When BiCd2O2(AsO4) [Cmc2_1] is calculated with HSE06, on the structure from r²SCAN, the electronic permittivity in HSE06 is 3.90.